Simulation summary

Rb2CeZn3F12 in R-3m, No. 166; r2SCAN shifted to the HSE06 gap; refractive index n (λ → ∞): 1.53; high-frequency dielectric constant: 2.36; index of refraction at 589 nm: 1.56; birefringence in the long-wavelength limit: 0.031; birefringence at a wavelength of 589 nm: 0.028; E_onset (direct absorption, α = 1/μm): 3.39 eV
In2BiSb in I-42d, No. 122; the RPA on a second structure type (on r2SCAN's orbitals); RPA relative energy of the α-NaFeO2-type phase: 90 meV per atom; absolute value of the energy difference ΔE with respect to the α-NaFeO2 structure type in the random-phase approximation: 90 meV per atom
BaTeF6 in Fm-3m, No. 225; r²SCAN (remark: doubtful: two programs disagree under PBEsol); CBM effective mass: 1.36 mₑ
Mg4ZnO4(OH)2 in P-3m1, No. 164; r2SCAN+rVV10 shifted to the HSE06 gap; E_onset (direct absorption, α = 1/μm): 5.74 eV; calculated absorption onset relative to the band gap: 0.53 eV; E_onset (direct absorption, α = 10/μm): 6.24 eV; direct-transition absorption coefficient α(589 nm): 0.00 per μm; ideal solar cell efficiency η (thickness L = 0.5 μm, direct absorption): 0.0 %
pyrochlore Ca2Ta2O7 (110)/monoclinic InTaO4 (110) heterointerface; r2SCAN+rVV10 with HSE06 band edges; valence band step from the substrate to the film: 1.39 eV; conduction band step from the substrate to the film: -0.260 eV
C2H10F10N2Np2 in C2/c; r2SCAN+rVV10; in-plane conduction-band effective mass: 20 mₑ; electron density-of-states effective mass: 11 mₑ; electron effective density of states (Nc) at 300 K: 8.7e+20 per cm³; energy separation to the next conduction band of the same spin: 0.00 eV; energy distance to the bottom of the conduction band of opposite spin: 0.95 eV; hole effective mass: 19 mₑ
LiMnC in P4/nmm, No. 129; GGA-PBEsol; V/N: 10.1 Å3/atom
VFeIr2 in P4/mmm, No. 123; r²SCAN; volume-normalized absorption cross section of a small nanosphere in water (400–700 nm): 7.1 μm²/μm³; volume-normalized absorption cross section of a small nanosphere in water (700–1350 nm): 3.2 μm²/μm³
InAlS3 in C2/m, No. 12; BEEF-vdW; V/N: 25.2 Å3/atom
SrBiO2Br (010) surface in Cmcm, No. 63, Br termination above Sr, from the bulk band edges; r²SCAN; surface EA: 2.78 eV
glassy Ge20Si30Te19Se31; r2SCAN+rVV10 (remark: a learned potential made the glass); density ρ: 4.11 g/cm3
SrMg2S3 in P-3m1, No. 164; r²SCAN; hole effective mass mh* in the (001) plane: 1.4 mₑ; mh* along c: 0.34 mₑ
CuMo2O7 in P2/c, No. 13; r²SCAN; calculated Eg: 1.36 eV
LaAgAu in Immm, No. 71; r²SCAN; electron occupation of the 5d subshell per lanthanum atom: 2.2; La 5d-band center vs. EF (occupied states): -2.40 eV; electron occupation of the 4f subshell per lanthanum atom: 0.2; La 4f-band center vs. EF (occupied states): -2.07 eV; electron occupation of the 4d subshell per silver atom: 9.8; Ag 4d-band center vs. EF (occupied states): -5.08 eV
In2Ga4Al in Cmmm, No. 65; r²SCAN; electron occupation of the 4p subshell per gallium atom: 1.8; Ga 4p-band center vs. EF (occupied states): -4.30 eV; electron occupation of the 3p subshell per aluminum atom: 1.9; Al 3p-band center vs. EF (occupied states): -4.81 eV
mullite-type Bi2Ga4O9, electron carriers; r2SCAN with spin–orbit coupling; Seebeck coefficient S at T = 300 K and doping concentration 1e+18 cm⁻³: -464 uV/K; Seebeck coefficient S at T = 300 K and doping concentration 1e+19 cm⁻³: -270 uV/K; Seebeck coefficient S at T = 300 K and doping concentration 1e+20 cm⁻³: -105 uV/K; Seebeck coefficient S at T = 300 K and doping concentration 1e+21 cm⁻³: -31 uV/K
LaIr3B2 in P6/mmm; r²SCAN; bulk modulus B: 247 GPa
antifluorite Mg2Ge in Fm-3m; DFT-LDA; V/N: 20.7 Å3/atom
C13H16S5 in P21, No. 4; r2SCAN+rVV10; electron occupation of the 2p subshell per carbon atom: 3.1; electron occupation of the 1s subshell per hydrogen atom: 0.7; centroid of the occupied H 1s PDOS (E_VBM = 0): -5.27 eV; electron occupation of the 3p subshell per sulfur atom: 4.0; centroid of the occupied S 3p PDOS (E_VBM = 0): -3.41 eV
Rb4Au2BrCl in P2/m, No. 10; r2SCAN with spin–orbit coupling; valence-band spin splitting: 0.00 meV; linear-in-k valence-band spin-splitting parameter: 0.00 eV Å; CB spin splitting: 0.00 meV; linear spin-splitting coefficient of the conduction band: 0.00 eV Å
Mg3BeTe4 in P-43m, No. 215; r²SCAN; minimum optical phonon frequency ω_min at the Γ point (imaginary modes negative): 60.93 cm-1
Y3ZnHgIn in I4/mmm; HSE; V/N: 25.2 Å3/atom
TiNb2Ga3 in Cmmm; HSE; bulk modulus B: 150 GPa
YZr2Ir2In3 in Amm2, No. 38; r²SCAN; V/N: 21.0 Å3/atom